Computed values

| Crystal | Symmetry | System | Functional | Remark | Result |
|---|---|---|---|---|---|
| Zr₂AcLiN₄ | #63 | - | r2SCAN | - | mean Bader basin volume (Li) 2.5 Å³; mean Bader basin volume (Ac) 20.6 Å³; mean Bader basin volume (Zr) 11.1 Å³; mean Bader basin volume (N) 14.8 Å³ |
| C22H18Cl2N2Pd | P-1 | - | r2SCAN+rVV10 | - | elastic constant (C44) 5.2 GPa; elastic constant (C55) 1.7 GPa; elastic constant (C66) 4.6 GPa; elastic constant (C14) 0.1 GPa; elastic constant (C15) -0.8 GPa; elastic constant (C16) -1.1 GPa |
| BaAg2SiTe2Se2 | C2 | - | r2SCAN+rVV10 | - | hole mass (along b) 0.28 m_e; hole mass (at 4° from c) 0.29 m_e; hole mass (at 4° from the normal to the bc plane) 0.44 m_e |
| Zn₅Y₄Sr | #123 | - | r2SCAN | - | reflectance (450 nm) 49 %; reflectance (550 nm) 51 %; reflectance (633 nm) 50 %; reflectance (650 nm) 50 % |
| Cs3Rb3BaI8 | R-3m | - | r2SCAN+rVV10 | - | electrons per atom (filled shells, Cs 5p) 6.0; band centre from the valence band top (filled shells, Cs 5p) -6.86 eV; electrons per atom (filled shells, Rb 4p) 6.0; band centre from the valence band top (filled shells, Rb 4p) -9.34 eV; electrons per atom (filled shells, Ba 5p) 6.0; band centre from the valence band top (filled shells, Ba 5p) -11.61 eV |
| Pt₂ThGe₂ | #129 | - | r2SCAN | - | interband ε2 (0.5 eV) 37; interband ε2 (0.75 eV) 30; interband ε2 (1 eV) 22; interband ε2 (1.25 eV) 19; interband ε2 (1.5 eV) 18; interband ε2 (2 eV) 16 |
| MoCu₂Se₄ | #111 | copper-site magnesium (Mg_Cu), defect formation energy minimized over growth conditions | r2SCAN+rVV10 with HSE06 band edges | further charges may be stable | formation energy with Fermi level in mid gap 1.95 eV |
| NiU₆ | #140 | - | r2SCAN | - | unscreened plasma energy of free electrons 2.61 eV; least unscreened plasma energy over polarisations 2.18 eV; lowest plasmon 14.89 eV; plasmonic quality −ε1/ε2 at 633 nm 0.31; sunlight absorbed by an opaque piece 28 %; daylight through a 10 nm film 10 % |